DFT results

We ran r2SCAN+rVV10 on Na8OBr3Cl3 in R-3m and found that its electrons per atom (filled shells, O 2p) is 5.5, its band centre from the valence band top (filled shells, O 2p) is -0.14 eV, its electrons per atom (filled shells, Br 4p) is 5.7, its band centre from the valence band top (filled shells, Br 4p) is -2.56 eV, its electrons per atom (filled shells, Cl 3p) is 5.8 and its band centre from the valence band top (filled shells, Cl 3p) is -3.20 eV.
We ran r²SCAN on CuCo5S8 in F-43m and found that its elastic constant (C11) is 192 GPa, its elastic constant (C12) is 77.9 GPa and its elastic constant (C44) is 56.1 GPa.
We ran optB88-vdW on Na2Sc2As2O in I4/mmm (uniaxial strain ε = +3.6% along [001]) and found that its density of states within about 0.2 eV of the Fermi level is 0.098 states/eV per atom.
When Y2TaNi9 in P4/mmm is calculated with r²SCAN, the states at the Fermi level per eV per atom of its element (Y 4d) is 0.092, the states at the Fermi level per eV per atom of its element (Ta 5d) is 0.16 and the states at the Fermi level per eV per atom of its element (Ni 3d) is 0.21.
When SrY2F8 in C2/m is calculated with r²SCAN, the energy of formation is -4.41 eV per atom.
We ran r²SCAN on Sr7CaNi2S12 in R32 and found that its energy of formation is -1.76 eV per atom.
When Cs3TlNi2F9 in P-3m1 is calculated with r2SCAN+U shifted to the HSE06 gap, the refractive index at long wavelengths is 1.79, the electronic permittivity is 3.21, the refractive index at 589 nm is 1.82, the birefringence at long wavelengths is 0.045, the birefringence at 589 nm is 0.060 and the onset of direct absorption at 1 per μm is 1.34 eV.
We ran r²SCAN on LaFe2Ge2 in I4/mmm and found that its unscreened plasma energy of free electrons is 3.63 eV, its least unscreened plasma energy over polarisations is 3.49 eV, its lowest plasmon is 15.09 eV, its sunlight absorbed by an opaque piece is 49 %, its daylight through a 10 nm film is 31 % and its width of hyperbolic range is 0.00 eV.
We ran r²SCAN on Zn2Ga8Al in C2/m and found that its interband ε2 (3 eV) is 13 and its interband ε2 (5 eV) is 2.9.
We ran G₀W₀@r2SCAN, before the exciton on Li5Mg3GeN5 in P1 and found that its calculated band gap by G0W0, before the exciton is 4.10 eV.
We ran r²SCAN on VCo6Si in P4/mmm and found that its electrons per atom (filled shells, V 3d) is 3.9, its band centre from the Fermi level (filled shells, V 3d) is -2.81 eV, its electrons per atom (filled shells, Co 3d) is 7.8, its band centre from the Fermi level (filled shells, Co 3d) is -2.71 eV, its electrons per atom (filled shells, Si 3p) is 3.2 and its band centre from the Fermi level (filled shells, Si 3p) is -5.08 eV.
When BaPt2In2 in C2/c is calculated with r²SCAN, the width of hyperbolic range is 0.00 eV and the mean interband ε2 from 800 to 2500 nm is 32.
We ran r2SCAN with HSE06 band edges on the point defect O_F in Ag2HfF6 in P-62m (3f site at (0.23, 0, 0)) (remark: further charges may be stable) and found that its emission width at 300 K (electron capture at charge 0) is 0.66 eV.
When LaAgSe2 in R-3m is calculated with r2SCAN+rVV10, the mean Bader charge (Ag) is 0.37 e, the mean Bader charge (La) is 1.83 e and the mean Bader charge (Se) is -1.10 e.
We ran HSE06 + SOC on ZnSe/Hg0.0625Zn0.9375S0.3125Se0.6875, (110) orientation, at the in-plane lattice constant of ZnSe and found that its electron barrier from the first layer into the second is -0.182 eV, its hole barrier from the first layer into the second is 0.054 eV, its calculated first layer's gap is 2.323 eV and its calculated second layer's gap is 2.196 eV.
When tetragonal perovskite TiSnO3 is calculated with r²SCAN, the shear modulus is 41 GPa and the Young's modulus is 103 GPa.